Calculated properties

r²SCAN run on B2O3 (space group Pbcn), (110) facet finished: E_vac − E_VBM = 8.24 eV
r2SCAN+rVV10 run on Ga2I4RbTl (space group P2/m) finished: energy above the hull (EAH) = 126 meV/atom, atomization energy per atom = 2.60 eV atom⁻¹, theoretical density = 4.89 g cm⁻³, energy of formation including the spin-orbit interaction = -0.689 eV atom⁻¹
r2SCAN+rVV10 run on cubic BP(100) covered by rhombohedral HgIn(11-20) finished: smallest cross-interface atomic separation = 2.32 Å, interface dipole (ID) = -1.35 eV
r²SCAN run on AgAu5Pd6 (space group Cmmm) finished: interband imaginary permittivity ε″ at 0.5 eV = 30, interband imaginary permittivity ε″ at 0.75 eV = 23, interband imaginary permittivity ε″ at 1 eV = 23, interband imaginary permittivity ε″ at 1.25 eV = 26, interband imaginary permittivity ε″ at 1.5 eV = 25, interband imaginary permittivity ε″ at 2 eV = 15
r2SCAN+U run on distorted trirutile CrO6Ta2 finished: elastic stiffness constant C11 = 242 GPa, elastic stiffness constant C12 = 149 GPa, elastic stiffness constant C13 = 116 GPa, elastic stiffness constant C22 = 236 GPa, elastic stiffness constant C23 = 111 GPa, elastic stiffness constant C33 = 313 GPa
r2SCAN+rVV10 run on Ba3La3Te8Y (space group R-3m) finished: R(450 nm) = 29 %, R(550 nm) = 19 %, R(633 nm) = 16 %, R(650 nm) = 15 %
r2SCAN+rVV10 run on C10H14Cl2N4OZn (space group P-1) finished: shortest N–H bond length = 1.01 Å, shortest C–H bond length = 1.08 Å, shortest C–N bond length = 1.30 Å, shortest C–O bond length = 1.35 Å, closest C–C contact distance = 1.39 Å, shortest Zn–N bond length = 1.96 Å
r2SCAN+U and HSE06 run on BaAg2MnV2O8 (space group P-3) finished: frequency of the most intense IR-active phonon = 754 cm⁻¹, intensity of the strongest IR band = 5349 km/mol, total infrared absorption intensity = 9868 km/mol, highest polar LO phonon frequency = 937 cm⁻¹
r2SCAN+rVV10 run on I23 Bi12GeO20(100) on P21/c La2SiO5(100) finished: smallest cross-interface atomic separation = 2.11 Å
HISS run on Cu2S3Zr (space group C2/m), (001) facet, 12.8 Å thin film finished: E_vac − E_VBM = 5.60 eV
r2SCAN+U run on Ni2(O3)(SO4) (space group Pmn21) finished: hole effective mass along the c axis = 4.5 m_0, effective hole mass parallel to a = 5.0 m_0, hole mass along the b-axis = 35 m_0
r²SCAN run on Sc3Si2 (space group P4/mbm) (remark: metallic, and in good metals electrons carry most of the heat) finished: carrier thermal conductivity at 300 K according to the Wiedemann–Franz law = 12 W/mK, bulk-to-shear modulus ratio = 1.40, longitudinal wave speed cL = 7.54 km s⁻¹, shear wave velocity = 4.56 km s⁻¹, average sound speed v_avg = 5.04 km s⁻¹, θD = 559 K, glass limit of κ_lat = 1.3 W/mK